Computed values

We ran DFT (r2SCAN) on the (112) surface plane of Sr11P6O2 [P-4m2, No. 115] (remark: may be polar) and found that its surface formation energy is 0.67 J/m². When the (100) surface plane of CaPdCuGa2 [I-4m2, No. 119] (6.4 Å thick) is calculated with HISS (remark: doubtful: it includes the strain energy of another functional's geometry), the surface formation energy is 1.03 J/m². We ran DFT (r2SCAN) on the (001) surface plane of Ti3MoPt [Cmcm, No. 63] (6.6 Å thick) and found that its surface formation energy is 2.31 J/m². When the (10-3) surface plane of Dy8Si8O27 [P2/m, No. 10] is calculated with DFT (r2SCAN), the surface formation energy is 1.26 J/m². We ran DFT (r2SCAN) on the (10-2) surface plane of Zn3Mo2O9 [P2_1/m, No. 11] and found that its surface formation energy is 0.46 J/m². We ran DFT (r2SCAN) on the (20-1) surface plane of Ba2CrO5 [C2/m, No. 12] (spin-unpolarized) and found that its surface formation energy is 0.35 J/m². When the (20-1) surface plane of TaSb2 (tantalum diantimonide) [C2/m, No. 12] is calculated with DFT (r2SCAN), the surface formation energy is 0.80 J/m². When the (100) surface plane of Fe13Sn3 [Pm-3m, No. 221] is calculated with DFT (r2SCAN), the surface formation energy is 1.58 J/m². When the (100) surface plane of LiBa4BiTe3 [Pnma, No. 62] is calculated with r²SCAN+rVV10, the surface formation energy is 0.52 J/m². We ran DFT (r2SCAN) on the (105) surface plane of BiSc4Si2O4 [I4/mmm, No. 139] and found that its surface formation energy is 0.89 J/m². We ran DFT-PBEsol on the (100) surface plane of LiBaBi [P4/nmm, No. 129] (12.4 Å thick) and found that its surface formation energy is 0.61 J/m². When the (101) surface plane of Ni2Ta8O15 [C2/c, No. 15] is calculated with DFT (r2SCAN) (remark: perhaps lowered by a distortion), the surface formation energy is 1.00 J/m².